At the r2SCAN+rVV10 level, P4bm Ba2TiSi2O8(100) on R-3m B6O(10-11) shows an ideal work of separation of 1.57 J m-2, a minimum interfacial distance of 1.39 angstrom and an interface dipole Δ of -2.16 eV.

At the r2SCAN+rVV10 level, the CuAu3(100) [Pm-3m]/TbAs(100) [Fm-3m] interface, fit 2 shows an ideal work of separation of 1.91 J m-2, a minimum interfacial distance of 2.71 angstrom and a junction contact potential of 0.987 eV.

According to r2SCAN+rVV10, the Pt(111) [Fm-3m]/Sb2Te3(0001) [R-3m] interface (remark: this method failed a lab check: work of separation) has an ideal work of separation of 1.63 J m-2.

According to r2SCAN+rVV10, R-3m B13C2(01-12) on P63/mmc Ru(10-10), fit 4 has an ideal work of separation of 4.64 J m-2, a minimum interfacial distance of 1.91 angstrom and a junction contact potential of 0.306 eV.

At the r2SCAN+rVV10 level, Cmmm Nb5B6(010) on Fm-3m Au(100) shows an ideal work of separation of 3.73 J m-2, a minimum interfacial distance of 2.55 angstrom and a junction contact potential of -1.21 eV.

At the r2SCAN+rVV10 level, the ScSb(100) [Fm-3m]/Rh(100) [Fm-3m] interface, fit 2 shows an ideal work of separation of 3.12 J m-2, a minimum interfacial distance of 2.54 angstrom and a junction contact potential of -0.829 eV.

According to r2SCAN+rVV10, the CeO2(111) [Fm-3m]/Nd2O2Se(0001) [P-3m1] interface has an ideal work of separation of 2.45 J m-2, a minimum interfacial distance of 2.31 angstrom and an interface dipole Δ of 0.57 eV.

According to r2SCAN+rVV10, the Ca5P3O12F(11-20) [P6_3/m]/InSe(0001) [R3m] interface has an ideal work of separation of 0.28 J m-2, a minimum interfacial distance of 2.89 angstrom and an interface dipole Δ of -0.22 eV.

At the r2SCAN+rVV10 level, Fd-3m Si(111) on P63mc ZnO(0001)A, fit 2 shows an ideal work of separation of 2.70 J m-2, a minimum interfacial distance of 1.61 angstrom and an interface dipole Δ of -1.13 eV.

At the r2SCAN+rVV10 level, the TiO2(101) [I4_1/amd]/Ba3W2O9(01-12) [R-3c] interface shows an ideal work of separation of 0.62 J m-2, a minimum interfacial distance of 2.00 angstrom and an interface dipole Δ of 1.08 eV.

According to r2SCAN+rVV10, the Mo3B2(100) [P4/mbm]/NaMgAs(001) [P4/nmm] interface (remark: this method failed a lab check: work of separation) has an ideal work of separation of 1.42 J m-2.

According to r2SCAN+rVV10, Fm-3m Cu(100) on P4/nmm CuMnAs(001) has an ideal work of separation of 3.33 J m-2, a minimum interfacial distance of 2.36 angstrom and a junction contact potential of -0.11 eV.

At the r2SCAN+rVV10 level, Fm-3m Al(110) on Fm-3m Co2FeAl(110) shows an ideal work of separation of 3.59 J m-2, a minimum interfacial distance of 2.38 angstrom and a junction contact potential of -0.626 eV.

At the r2SCAN+rVV10 level, the Mo(100) [Im-3m]/TiC(100) [Fm-3m] interface shows an ideal work of separation of 5.22 J m-2, a minimum interfacial distance of 2.08 angstrom and a junction contact potential of -0.557 eV.

At the r2SCAN+rVV10 level, the LiNbO2(0001) [P6_3/mmc]/AlF3(10-11) [R-3c] interface shows an ideal work of separation of 0.494 J m-2, a minimum interfacial distance of 1.91 angstrom and an interface dipole Δ of -3.06 eV.

At the r2SCAN+rVV10 level, the NbP(103) [I4_1md]/Sb(0001) [R-3m] interface shows an ideal work of separation of 0.864 J m-2, a minimum interfacial distance of 2.67 angstrom and a junction contact potential of 0.746 eV.

According to r2SCAN+rVV10, the WSe2(0001) [P6_3/mmc]/YBO3(100) [Cmcm] interface has an ideal work of separation of 0.438 J m-2, a minimum interfacial distance of 2.94 angstrom and an interface dipole Δ of -0.101 eV.

At the r2SCAN+rVV10 level, Pnnm RuAs2(010) on R3m CsGeI3(11-20) shows an ideal work of separation of 0.67 J m-2, a minimum interfacial distance of 2.60 angstrom and an interface dipole Δ of -0.43 eV.

At the r2SCAN+rVV10 level, the Sn(110) [I4_1/amd]/Co(110) [Fm-3m] interface, fit 4 shows an ideal work of separation of 2.74 J m-2, a minimum interfacial distance of 2.53 angstrom and a junction contact potential of -0.0341 eV.

According to r2SCAN+rVV10, the Si(110) [Fd-3m]/Bi2SiO5(110) [Cmc2_1] interface, fit 2 has an ideal work of separation of 2.18 J m-2, a minimum interfacial distance of 1.65 angstrom and an interface dipole Δ of 1.62 eV.

At the r2SCAN+rVV10 level, Fm-3m MgO(100) on R-3m CuGaO2(01-12) shows an ideal work of separation of 1.59 J m-2, a minimum interfacial distance of 1.98 angstrom and an interface dipole Δ of -1.71 eV.

At the r2SCAN+rVV10 level, the Pt(100) [Fm-3m]/HoS(100) [Fm-3m] interface, fit 2 shows an ideal work of separation of 3.56 J m-2, a minimum interfacial distance of 2.60 angstrom and a junction contact potential of 3.53 eV.

At the r2SCAN+rVV10 level, the Pd(111)–RuO2(110) interface shows an ideal work of separation of 1.91 J m-2, a work of adhesion (capped at twice the metal surface energy) of 1.91 J m-2, a contact angle θ of 89 deg and a separation between the metal and substrate slabs of 1.59 angstrom.

At the r2SCAN+rVV10 level, the ZrB2(10-11) [P6/mmm]/HfO2(11-1) [P2_1/c] interface (remark: this method failed a lab check: work of separation) shows an ideal work of separation of 1.64 J m-2.